First-principles data

compound & space group & functional & result \\
\hline
Cu$_3$K$_2$CsAs$_2$ & R$\bar{3}$m, No. 166 & r²SCAN+rVV10 & nearest neighbours (Cu–As) 2.33 Å; nearest neighbours (K–As) 3.35 Å; nearest neighbours (Cs–K) 3.72 Å \\
ZnB9N & R-3m & r2SCAN & nearest neighbours (B–N) 1.53 Å; nearest neighbours (B–B) 1.69 Å; nearest neighbours (Zn–N) 2.06 Å \\
AuPd$_4$Sb & C2/m, No. 12 & r2SCAN & nearest neighbours (Pd–Au) 2.80 Å; nearest neighbours (Pd–Sb) 2.80 Å \\
ZnZrSb$_2$ & P4/mmm, No. 123 & r2SCAN & nearest neighbours (Sb–Sb) 3.01 Å; nearest neighbours (Zr–Zn) 3.02 Å \\
ScTe$_2$ & C2/m, No. 12 & r²SCAN+rVV10 & nearest neighbours (Te–Te) 2.80 Å; nearest neighbours (Sc–Te) 2.98 Å \\
Sn$_2$TlCs$_2$Br$_7$ & I4/mmm, No. 139 & r²SCAN+rVV10 & nearest neighbours (Sn–Br) 2.87 Å; nearest neighbours (Cs–Br) 3.54 Å; nearest neighbours (Tl–Br) 3.89 Å \\
Co$_5$CrSc$_2$B$_2$ & P4/mbm, No. 127 & r2SCAN & nearest neighbours (Co–B) 2.06 Å; nearest neighbours (Cr–Co) 2.50 Å; nearest neighbours (Sc–B) 2.50 Å \\
ScBaSb & P4/nmm, No. 129 & r²SCAN+rVV10 & nearest neighbours (Sc–Sb) 3.04 Å; nearest neighbours (Ba–Sb) 3.54 Å \\